* K3S3SeTa (#161): r²SCAN+rVV10 magnetic moment per formula unit 0.00 μB
* Ca2Cu2SSi2Y (#194): r2SCAN magnetic moment per formula unit 0.00 μB